r2SCAN predicts that CPbSc3 in Pm-3m has a nearest neighbours (Sc–C) of 2.27 Å and a nearest neighbours (Sc–Pb) of 3.21 Å.
r2SCAN predicts that MgRuScZr in P4mm has an electrons per atom (filled shells, Sc 3d) of 1.9, a band centre from the Fermi level (filled shells, Sc 3d) of -1.84 eV, an electrons per atom (filled shells, Zr 4d) of 3.2, a band centre from the Fermi level (filled shells, Zr 4d) of -1.98 eV, an electrons per atom (filled shells, Ru 4d) of 7.4 and a band centre from the Fermi level (filled shells, Ru 4d) of -2.52 eV.
r2SCAN gives P6Rh7Sc4 in Im-3m an interband ε2 (3 eV) of 15 and an interband ε2 (5 eV) of 8.9.
HSE06 predicts that a neutral vacancy on the P sublattice (V_P) (site 4 of 4) in Ga6InP7 in Imm2 (28 atoms per supercell, pure elements as reference) (remark: doubtful: it includes the strain energy of another functional's geometry) has a defect formation energy of 3.04 eV.
r2SCAN predicts that Bi2InO6Y in P21/c has an electron density of states mass of 1.2 m_e, an effective density of conduction states at 300 K of 3.3e+19 per cm³, a distance to the next conduction band of 0.60 eV, a hole mass of 3.4 m_e, a hole density of states mass of 6.6 m_e and an effective density of valence states at 300 K of 4.2e+20 per cm³.
r2SCAN gives GaSiY in P3m1 a bulk modulus of 77 GPa.
r2SCAN+U gives SrFeCmO4 in I4mm a net moment of 0.00 μB per formula unit.
r2SCAN+rVV10 gives FeNb2Se6 in C2/m a net moment of 0.00 μB per atom.
r2SCAN+SOC gives Br6PbRb2 in Fm-3m a valence spin splitting of 0.00 meV, a valence spin splitting coefficient α of 0.00 eV Å, a conduction spin splitting of 0.00 meV and a conduction spin splitting coefficient α of 0.00 eV Å.
r2SCAN predicts that AlK3O3 in C2/m has an elastic constant (C44) of 16.2 GPa, an elastic constant (C55) of 34.5 GPa, an elastic constant (C66) of 12.8 GPa, an elastic constant (C15) of -3.7 GPa, an elastic constant (C25) of -2.7 GPa and an elastic constant (C35) of 5.7 GPa.
HSE06 predicts that In2Pd3Sc2 in R-3m has a density of states within about 0.2 eV of the Fermi level of 0.259 states/eV per atom.
r2SCAN gives vysotskite (PdS) in P42/m an elastic constant (C16) of -14.9 GPa.